Formula & Space group & System & lab value & Theory & Result \\
\hline
monoclinic Cd₂(SO₄)(OH)₂ & C2/c & n-type conduction & - & r2SCAN + SOC & Seebeck coefficient at 900 K (doping 1e+18 per cm³) -527 μV/K; Seebeck coefficient at 900 K (doping 1e+19 per cm³) -331 μV/K; Seebeck coefficient at 900 K (doping 1e+20 per cm³) -150 μV/K \\
orthorhombic Ta₃W & Immm & - & - & r²SCAN & mean linear thermal expansion (100 K) 4.0 ppm/K; mean linear thermal expansion (200 K) 5.2 ppm/K; mean linear thermal expansion (300 K) 5.5 ppm/K; mean linear thermal expansion (400 K) 5.6 ppm/K; mean linear thermal expansion (500 K) 5.7 ppm/K; mean linear thermal expansion (700 K) 5.8 ppm/K \\
tetragonal Ti₂RuPt₃Si₄ & P4̄m2 & P = 15 GPa & - & r²SCAN & lattice constant a 3.737 Å; lattice constant c 10.34 Å; density 10.29 g/cm³; mean distance to the nearest neighbour 2.404 Å; mean distance from the Ti site to its 12 nearest neighbours 2.894 Å \\
rhombohedral Sc₅Ti₃N₈ & R3̄m & - & - & r²SCAN & shear modulus 189 GPa; Young's modulus 450 GPa \\
monoclinic ScInN₂ & C2/m & - & - & GGA-PBEsol & bulk modulus 195 GPa \\
hexagonal RbNaIn₄ & P6/mmm & - & - & r²SCAN & resistivity times mean free path along worst axis 47.2 ×10⁻¹⁶ Ω m² \\
monoclinic Na₂VO(P₂O₇) & P2₁/c & (010) slab, Na-terminated, with O and O beneath, from the bulk band edges & - & HSE & surface ionization energy 6.51 eV \\
type-I clathrate elemental tin & - & - & Sn (phase not stated): longitudinal speed of sound = 3.32 km/s (bulk (plate) velocity); Sn (white, I41/amd): Debye temperature = 199 K (calorimetric); Sn (β-Sn (white), I41/amd): transverse speed of sound = 1650 m/s (293 K) & r²SCAN & bulk over shear modulus 1.77; longitudinal sound speed 3.63 km/s; transverse sound speed 2.06 km/s; mean sound speed 2.30 km/s; Debye temperature 200 K; minimum lattice thermal conductivity 0.37 W/(m K) \\